Within r2SCAN with spin-orbit coupling, Cu₃GaTe₂I₂ [P-4m2] is found to have a share of the conduction edge's spins on one axis in r2SCAN of 50 %, a spin splitting at the conduction edge in r2SCAN of 2 meV, a spin splitting at the valence edge in r2SCAN of 1 meV, a split-off energy of the valence edge in r2SCAN of 0.418 eV and a linear coefficient of the conduction edge's spin splitting in r2SCAN of 0.30 eV Å.
Fe₂CrO₄ [Imma] was studied in r2SCAN+U, where its computed band gap equals 1.01 eV.
Hg₂GeS₄ [P-42m] (temperature: 300) was studied in r2SCAN, where its lattice thermal conductivity in its best direction at 300 K by the Boltzmann equation in r2SCAN equals 0.87 W/(m K), its lattice thermal conductivity in its worst direction at 300 K by the Boltzmann equation in r2SCAN equals 0.79 W/(m K), its ratio of the best direction's lattice thermal conductivity to the worst's at 300 K by the Boltzmann equation in r2SCAN equals 1.09, its mean lattice thermal conductivity with one isotope of each element at 300 K by the Boltzmann equation in r2SCAN equals 0.85 W/(m K), its mean width of the phonons, as a share of their frequency, at 300 K by the Boltzmann equation in r2SCAN equals 5.2 % and its share of the lattice thermal conductivity that is tunnelling between modes at 300 K by the Boltzmann equation in r2SCAN equals 12 %.
Within r2SCAN, ScFeSi [Pnma] (no spin) is found to have a density of 4.93 g/cm³, a cohesive energy of 4.97 eV/atom and a states at Fermi level of 1.146 per eV per atom.
ordered Sn₀.₅Si₀.₅O₂ [I-4] (in the unit cell of GeSiO₄) was studied in mBJ (remark: doubtful), where its hole mass (harmonic mean over directions) equals 4.445 m_e.
A substitutional Bi impurity at the Sn site (Bi_{Sn}) in ordered Sn₀.₁₂₅Si₀.₈₇₅ [Amm2] (1 out of 4) was studied in LDA, where its computed gap between filled and empty levels equals 0.000 eV.
Within PBEsol+DMFT at 600 K, paramagnetic, BiCuF₆ [R-3] (double counting: following, kelvin: 600) is found to have a paramagnet's gap by DMFT of 4.3 eV, a paramagnet's largest lasting local moment along one axis by DMFT of 1.8 μB and a largest instantaneous local moment along one axis by DMFT of 1.87 μB.
Within PBE, CsCr₂NS₂ [P4/mmm] is found to have a density of 4.57 g/cm³, an energy above competing phases of 43 meV/atom, a cohesive energy of 4.12 eV/atom and a states at Fermi level of 0.38 per eV per atom.